Calculated properties

With SOGGA, we obtain for NbRhAl$_{5}$ [#123] a lowest optical phonon at the zone centre (negative if imaginary) of 151.6 cm⁻¹. With DFT (r2SCAN), we obtain for RhPdSn$_{2}$ [#26] (remark: metallic, and in good metals electrons carry most of the heat) a bulk over shear modulus of 2.87, a longitudinal sound speed of 4.17 km/s, a transverse sound speed of 2.04 km/s, a mean sound speed of 2.29 km/s, a Debye temperature of 255 K and a minimum lattice thermal conductivity of 0.64 W/(m K). With HSE06 + SOC, we obtain for holes in ordered Mg$_{0.75}$Zn$_{0.25}$Se [#215] a highest power factor over relaxation time (300 K) of 9.3 ×10¹⁰ W/(m K² s), a highest power factor over relaxation time (600 K) of 31 ×10¹⁰ W/(m K² s) and a highest power factor over relaxation time (900 K) of 55 ×10¹⁰ W/(m K² s). Calculations on hafnium on the indium site adjacent to the zinc vacancy in indium gallium zinc oxide [#10] (ordered alloy phase) with hybrid DFT (HSE06) (remark: the host may rearrange around Hf_In–v_Zn(+1)) yield a net spin moment (charge +1) of 0 μB. Calculations on O on Se's site in BiSiSe3 [R-3] (in the growth that favours it most) with r2SCAN+rVV10 with HSE06 band edges (remark: further charges may be stable) yield a formation energy with Fermi level at valence band top (charge 0) of 2.00 eV and a formation energy with Fermi level at valence band top (charge -2) of 3.83 eV. With DFT (r2SCAN), we obtain for CaLaAlO$_{4}$ [#107] a field gradient Vzz (Ca) of -2.33 ×10²¹ V/m², a field gradient's asymmetry (Ca) of 0.00, a quadrupole coupling size (Ca) of 2.30 MHz, a highest NQR line (Ca) of 0.493 MHz, a field gradient Vzz (La) of -12.5 ×10²¹ V/m² and a field gradient's asymmetry (La) of 0.00. With DFT (r2SCAN), we obtain for KNi$_{2}$Ga$_{9}$(10-10) surface [#189] (NSP calculation) a surface energy of 0.8 J/m². Calculations on LiScF4 [I41/a] (at 300 K) with DFT (r2SCAN) yield a frequency below which heat is carried in 100 nm grains (50%) of 96 cm-1 and a frequency below which heat is carried in 100 nm grains (90%) of 344 cm-1. With r2SCAN+rVV10 with HSE06 band edges, we obtain for a vanadium interstitial in divanadium pentoxide [#12] (remark: further charges may be stable) a transition level above valence band (+5/+3) of 1.75 eV, a transition level below conduction band (+5/+3) of 1.39 eV, a transition level above valence band (+3/+2) of 1.97 eV and a transition level below conduction band (+3/+2) of 1.17 eV. With DFT (r2SCAN), we obtain for BiPtSe [#198] a unscreened plasma energy of free electrons of 3.42 eV, a lowest plasmon of 18.53 eV, a sunlight absorbed by an opaque piece of 48 %, a daylight through a 10 nm film of 23 % and a mean interband ε2 from 800 to 2500 nm of 27. Calculations on Eu$_{2}$O$_{2}$Br [#12] with DFT (r2SCAN) yield a formation energy of -3.0 eV per atom. Calculations on Nb2PtSe2S4 [C2/m] (at 600 K) with r2SCAN+rVV10 yield a cubic forces at classical thermal displacements percent of harmonic of 22, a four phonon percent of heat carrying phonons scattering of 15 and a tunnelling percent of conductivity of 2. Calculations on holes in ordered Ga$_{0.25}$Al$_{0.75}$N [#215] with HSE06 + SOC yield a Seebeck coefficient at 600 K (doping 1e+18 per cm³) of 798 μV/K, a Seebeck coefficient at 600 K (doping 1e+19 per cm³) of 599 μV/K, a Seebeck coefficient at 600 K (doping 1e+20 per cm³) of 401 μV/K and a Seebeck coefficient at 600 K (doping 1e+21 per cm³) of 208 μV/K. With r2SCAN+rVV10 with HSE06 band edges, we obtain for P63/mmc K3Sb(0001) on 4H SiC(0001)A a conduction offset (film less substrate) of -2.03 eV. With r2SCAN+rVV10, we obtain for PmCl$_{2}$F [#160] (remark: 4f levels left out) an energy above hull of 28 meV/atom and a density of 4.34 g/cm³. Calculations on iron(III) molybdate [#2] with r2SCAN+U yield a volume of 15 Å³ per atom. With DFT (r2SCAN), we obtain for Ti$_{5}$Sb$_{3}$ [#193] an electrons per atom (filled shells, Ti 3d) of 3.1, a band centre from the Fermi level (filled shells, Ti 3d) of -1.62 eV, an electrons per atom (filled shells, Sb 5s) of 1.5, a band centre from the Fermi level (filled shells, Sb 5s) of -10.63 eV, an electrons per atom (filled shells, Sb 5p) of 3.7 and a band centre from the Fermi level (filled shells, Sb 5p) of -4.05 eV. Calculations on Sb2Se2Te [R3m] (+2.4% uniaxial strain along [1-100]) with r2SCAN+D3(BJ) yield an energy relative to the unstrained cell of 3.324 meV/atom and a uniaxial stress, positive in tension of 1.526 GPa. With DFT (r2SCAN), we obtain for Sc$_{3}$Co$_{2}$Ga [#123] a lowest optical phonon at the zone centre (negative if imaginary) of 110.5 cm⁻¹. Calculations on crystalline MoTaC2 on amorphous Al2O3 with 4.5 O/nm² between them with r2SCAN with HSE06 band edges (remark: a learned potential made the glass; doubtful) yield a hole barrier of 3.856 eV. With DFT (r2SCAN), we obtain for Nb$_{5}$Sb$_{4}$ [#87] a states at the Fermi level of 0.46 per eV per atom. Calculations on K$_{2}$H(BH$_{4}$) [#44] with DFT (r2SCAN) yield an electron density of states mass of 1.5 m_e, an effective density of conduction states at 300 K of 4.5e+19 per cm³, a distance to the next conduction band of 0.51 eV, a hole mass of 3.6 m_e, a hole density of states mass of 6.8 m_e and an effective density of valence states at 300 K of 4.5e+20 per cm³. Calculations on gamma-gallium monoselenide with r2SCAN+rVV10 yield a formation energy of -0.7 eV per atom. Experiment gives GaSe (phase not stated) a formation enthalpy of -161.2 kJ/mol. Calculations on P-3m1 BaMg2As2(0001) on Immm RbO(011) with r2SCAN+rVV10 with HSE06 band edges yield a valence offset (film less substrate) of 1.10 eV and a conduction offset (film less substrate) of -0.824 eV.